Calculated properties

When As2LiSb in I-42d is calculated with MACE-MPA-0 (machine-learned potential), the cell volume (16 atoms) is 427.3 Å³.
We ran r2SCAN on Cd2HgS2Se in Cm and found that its cell volume (12 atoms) is 320.5 Å³.